Computed values

crystal, space group, functional, result
Ag2CoAlF7, P-1, r2SCAN+U, Curie temperature 7.9 K; mean field temperature 19 K; Curie Weiss temperature -19 K; magnon bandwidth 3.4 meV
K2Tl2IrO6, C2/m, r²SCAN, Curie temperature 226 K; mean field temperature 449 K; Curie Weiss temperature 449 K; magnon bandwidth 360 meV
Hf5Fe3, P4/mmm, r²SCAN, Curie temperature 612 K; mean field temperature 758 K; Curie Weiss temperature 751 K; magnon bandwidth 434 meV
Ti2(SO4)3, P-1, r2SCAN+U, Curie temperature 4.0 K; mean field temperature 5.6 K; Curie Weiss temperature 5.6 K; magnon bandwidth 4.8 meV; spin wave stiffness 11 meV Å²; exchange stiffness 0.04 pJ/m
NiMnSc2O6, P21/c, r2SCAN+U, Curie temperature 21 K; mean field temperature 35 K; Curie Weiss temperature 34 K; magnon bandwidth 16 meV; spin wave stiffness 8.0 meV Å²; exchange stiffness 0.16 pJ/m
NaLiMoBr6, P-31c, r2SCAN+U+rVV10, Curie temperature 35 K; mean field temperature 45 K; Curie Weiss temperature 45 K; magnon bandwidth 16 meV; spin wave stiffness 93 meV Å²; exchange stiffness 0.30 pJ/m
NaCu3V4O12, Im-3, r²SCAN, Curie temperature 285 K; mean field temperature 348 K; Curie Weiss temperature 348 K
CuCo2FeCr8S16, R3m, r²SCAN, Curie temperature 277 K; mean field temperature 382 K; Curie Weiss temperature -263 K; magnon bandwidth 84 meV; spin wave stiffness 362 meV Å²; exchange stiffness 3.9 pJ/m
LiNiGeO4, Imma, r2SCAN+U, Curie temperature 50 K; mean field temperature 63 K; Curie Weiss temperature 63 K; magnon bandwidth 61 meV; spin wave stiffness 141 meV Å²; exchange stiffness 0.84 pJ/m
K2MnVBr6, P21/c, r2SCAN+U+rVV10, Curie temperature 24 K; mean field temperature 33 K; Curie Weiss temperature 29 K; magnon bandwidth 9.0 meV; spin wave stiffness 19 meV Å²; exchange stiffness 0.22 pJ/m